DFT results

- calcium cobalt phosphide (CaCo₂P₂) [I4/mmm]: r²SCAN volume of the unit cell 140.4 Å³, number of formula units Z 2
- ζ-Ti₄N₃: HSE06 volume of the unit cell (hexagonal axes, Z = 3) 220.3 Å³, volume per atom 10.49 Å³
- In₂AlNAs₂ [Cm]: r²SCAN volume of the unit cell 257.6 Å³, number of formula units Z 2
- B1 ZnTe: r²SCAN volume of the unit cell 187.8 Å³, number of atoms in the cell 8
- zirconium nickel silicide (ZrNiSi) [P6̄2m]: mBEEF volume of the unit cell (9 atoms) 132.3 Å³
- thallium lanthanum molybdenum oxide (TlLaMo₂O₈) [I4̄]: r²SCAN volume of the unit cell 368.6 Å³, number of atoms in the cell 24
- niobium rhodium antimonide (NbRhSb) [Pnma]: PBE volume of the unit cell 215.9 Å³, number of formula units Z 4, volume per atom 17.99 Å³
- hafnium zirconium nitride (HfZr₅N₆) [C2/m]: PET-OMAD-S (machine-learned potential) volume of the unit cell (Z = 2) 281.0 Å³, volume per atom 11.71 Å³
- intermetallic Hf₉Ru₄Fe [P6₃/mmc]: PBE volume of the unit cell 525.0 Å³, number of formula units Z 2
- CuGaSn2O6 [R3]: SevenNet-0 (machine-learned potential) volume of the unit cell (hexagonal axes) 354.7 Å³, number of formula units Z 3, volume per atom 11.82 Å³
- Nb7Pt [I4/mmm]: PBEsol volume of the unit cell (16 atoms) 273.1 Å³
- CaMg4Au2 [P42/mnm]: r²SCAN volume of the unit cell 306.9 Å³, number of formula units Z 2
- hexagonal FeGe [P6/mmm]: PBEsol volume of the unit cell 83.41 Å³, number of formula units Z 3
- copper mercury oxide (CuHgO₂) [P2₁/c]: r²SCAN volume of the unit cell (8 atoms) 104.4 Å³, volume per atom 13.05 Å³
- strontium nickel vanadium oxide (SrNi₂V₂O₈) [I4₁cd]: r2SCAN+U volume of the unit cell 1237 Å³, number of formula units Z 8
- hafnium titanium oxide (HfTi₂O₆) [P3̄1m]: r²SCAN volume of the unit cell (Z = 1) 98.58 Å³, volume per atom 10.95 Å³
- lanthanum aluminum lutetium oxide (La₂AlLuO₆) [Pm]: PET-OMat-S (machine-learned potential) volume of the unit cell 167.7 Å³, number of atoms in the cell 10, volume per atom 16.77 Å³
- potassium lead arsenide (K₂PbAs₂) [Ibam]: PBE volume of the unit cell (Z = 4) 736.3 Å³, volume per atom 36.81 Å³
- TiCrSi [Pnma]: r²SCAN volume of the unit cell 169.6 Å³, number of atoms in the cell 12, volume per atom 14.13 Å³
- intermetallic MnCo₄Be [P4/nmm]: r²SCAN volume of the unit cell (12 atoms) 126.8 Å³
- barium calcium zinc oxide (Ba₂CaZnO₄) [Cmmm]: MACE-MPA-0 (machine-learned potential) volume of the unit cell (Z = 2) 294.1 Å³, volume per atom 18.38 Å³
- magnesium cadmium zinc selenide (MgCd₂ZnSe₄) [R3m]: HSE06 volume of the unit cell (hexagonal axes) 644.5 Å³, number of atoms in the cell 24
- intermetallic AuNiIn [P6₃/mmc]: SevenNet-0 (machine-learned potential) volume of the unit cell (Z = 2) 98.73 Å³
- CsKCuBrCl₆ [P4/nmm]: MACE-MPA-0 (machine-learned potential) volume of the unit cell (Z = 2) 637.7 Å³